- La2Pt3GaSn4 (P-4m2): DFT-r2SCAN absorption cross section per particle volume (C_abs/V) for a small sphere immersed in water, 400 to 700 nm 17 μm²/μm³, absorption cross section per particle volume (C_abs/V) for a small sphere immersed in water, 700 to 1350 nm 6.3 μm²/μm³
- Ti-Ir-Pd-Cu compound TiIrPdCu (No. 216): DFT-r2SCAN absorption cross section per particle volume (C_abs/V) for a small sphere immersed in water, 400 to 700 nm 10 μm²/μm³, absorption cross section per particle volume (C_abs/V) for a small sphere immersed in water, 700 to 1350 nm 4.3 μm²/μm³
- PuGe₃ (plutonium germanide) (No. 221): DFT-r2SCAN absorption cross section per particle volume (C_abs/V) for a small sphere immersed in water, 400 to 700 nm 10 μm²/μm³, absorption cross section per particle volume (C_abs/V) for a small sphere immersed in water, 700 to 1350 nm 2.5 μm²/μm³
- Ti2WZn (P4/mmm): DFT-r2SCAN absorption cross section per particle volume (C_abs/V) for a small sphere immersed in water, 400 to 700 nm 11 μm²/μm³, absorption cross section per particle volume (C_abs/V) for a small sphere immersed in water, 700 to 1350 nm 4.6 μm²/μm³
- Sc4HfP5 (Immm): DFT-r2SCAN absorption cross section per particle volume (C_abs/V) for a small sphere immersed in water, 400 to 700 nm 12 μm²/μm³, absorption cross section per particle volume (C_abs/V) for a small sphere immersed in water, 700 to 1350 nm 7.7 μm²/μm³
- Ca3Pd2Sn7 (Cmmm): DFT-r2SCAN absorption cross section per particle volume (C_abs/V) for a small sphere immersed in water, 400 to 700 nm 18 μm²/μm³, absorption cross section per particle volume (C_abs/V) for a small sphere immersed in water, 700 to 1350 nm 5.0 μm²/μm³
- Ti-Ta-Zn compound TiTaZn₄ (No. 216): DFT-r2SCAN absorption cross section per particle volume (C_abs/V) for a small sphere immersed in water, 400 to 700 nm 16 μm²/μm³, absorption cross section per particle volume (C_abs/V) for a small sphere immersed in water, 700 to 1350 nm 4.8 μm²/μm³
- PrOsPO (No. 129): DFT-r2SCAN absorption cross section per particle volume (C_abs/V) for a small sphere immersed in water, 400 to 700 nm 13 μm²/μm³, absorption cross section per particle volume (C_abs/V) for a small sphere immersed in water, 700 to 1350 nm 4.5 μm²/μm³
- TiPd3In2 (P4/mmm): DFT-r2SCAN absorption cross section per particle volume (C_abs/V) for a small sphere immersed in water, 400 to 700 nm 18 μm²/μm³, absorption cross section per particle volume (C_abs/V) for a small sphere immersed in water, 700 to 1350 nm 4.5 μm²/μm³
- La-Ag-Al-Sn compound La₃AgAl₃Sn₂ (No. 189): DFT-r2SCAN absorption cross section per particle volume (C_abs/V) for a small sphere immersed in water, 400 to 700 nm 13 μm²/μm³, absorption cross section per particle volume (C_abs/V) for a small sphere immersed in water, 700 to 1350 nm 3.9 μm²/μm³
- Pd-Pt-Sn compound Pd₂PtSn₂ (No. 36): DFT-r2SCAN absorption cross section per particle volume (C_abs/V) for a small sphere immersed in water, 400 to 700 nm 18 μm²/μm³, absorption cross section per particle volume (C_abs/V) for a small sphere immersed in water, 700 to 1350 nm 5.3 μm²/μm³
- MgRu₂Ge₂ (magnesium ruthenium germanide) (No. 127): DFT-r2SCAN absorption cross section per particle volume (C_abs/V) for a small sphere immersed in water, 400 to 700 nm 17 μm²/μm³, absorption cross section per particle volume (C_abs/V) for a small sphere immersed in water, 700 to 1350 nm 6.9 μm²/μm³
- Ba-Pt-Zn compound Ba₂Pt₄Zn₅ (No. 69): DFT-r2SCAN absorption cross section per particle volume (C_abs/V) for a small sphere immersed in water, 400 to 700 nm 22 μm²/μm³, absorption cross section per particle volume (C_abs/V) for a small sphere immersed in water, 700 to 1350 nm 5.6 μm²/μm³
- Sc-W-Al compound ScW₂Al₄ (No. 139): DFT-r2SCAN absorption cross section per particle volume (C_abs/V) for a small sphere immersed in water, 400 to 700 nm 16 μm²/μm³, absorption cross section per particle volume (C_abs/V) for a small sphere immersed in water, 700 to 1350 nm 6.1 μm²/μm³
- Y8Sn3Te4S (R-3m): r2SCAN+rVV10 absorption cross section per particle volume (C_abs/V) for a small sphere immersed in water, 400 to 700 nm 16 μm²/μm³, absorption cross section per particle volume (C_abs/V) for a small sphere immersed in water, 700 to 1350 nm 7.4 μm²/μm³
- SrPdGeSi2 (I4mm): DFT-r2SCAN absorption cross section per particle volume (C_abs/V) for a small sphere immersed in water, 400 to 700 nm 14 μm²/μm³, absorption cross section per particle volume (C_abs/V) for a small sphere immersed in water, 700 to 1350 nm 5.7 μm²/μm³
- Y-Ru-Ga compound Y₂RuGa₃ (No. 194): DFT-r2SCAN absorption cross section per particle volume (C_abs/V) for a small sphere immersed in water, 400 to 700 nm 13 μm²/μm³, absorption cross section per particle volume (C_abs/V) for a small sphere immersed in water, 700 to 1350 nm 4.2 μm²/μm³
- NiPdGe (nickel palladium germanide) (No. 129): DFT-r2SCAN absorption cross section per particle volume (C_abs/V) for a small sphere immersed in water, 400 to 700 nm 16 μm²/μm³, absorption cross section per particle volume (C_abs/V) for a small sphere immersed in water, 700 to 1350 nm 4.3 μm²/μm³
- Nb-Ni-Zn compound NbNi₄Zn₅ (No. 123): DFT-r2SCAN absorption cross section per particle volume (C_abs/V) for a small sphere immersed in water, 400 to 700 nm 20 μm²/μm³, absorption cross section per particle volume (C_abs/V) for a small sphere immersed in water, 700 to 1350 nm 4.9 μm²/μm³
- Ca4LaZn5 (P4/mmm): DFT-r2SCAN absorption cross section per particle volume (C_abs/V) for a small sphere immersed in water, 400 to 700 nm 30 μm²/μm³, absorption cross section per particle volume (C_abs/V) for a small sphere immersed in water, 700 to 1350 nm 6.1 μm²/μm³
- Ti₆AuSb₂ (titanium gold antimonide) (No. 189): DFT-r2SCAN absorption cross section per particle volume (C_abs/V) for a small sphere immersed in water, 400 to 700 nm 14 μm²/μm³, absorption cross section per particle volume (C_abs/V) for a small sphere immersed in water, 700 to 1350 nm 4.2 μm²/μm³
- Ti-Rh-Al compound TiRh₃Al₂ (No. 123): DFT-r2SCAN absorption cross section per particle volume (C_abs/V) for a small sphere immersed in water, 400 to 700 nm 11 μm²/μm³, absorption cross section per particle volume (C_abs/V) for a small sphere immersed in water, 700 to 1350 nm 6.2 μm²/μm³
- YCu2Si2 (I4/mmm): DFT-r2SCAN absorption cross section per particle volume (C_abs/V) for a small sphere immersed in water, 400 to 700 nm 15 μm²/μm³, absorption cross section per particle volume (C_abs/V) for a small sphere immersed in water, 700 to 1350 nm 6.4 μm²/μm³
- MnSn (P6/mmm): DFT-r2SCAN absorption cross section per particle volume (C_abs/V) for a small sphere immersed in water, 400 to 700 nm 16 μm²/μm³, absorption cross section per particle volume (C_abs/V) for a small sphere immersed in water, 700 to 1350 nm 4.7 μm²/μm³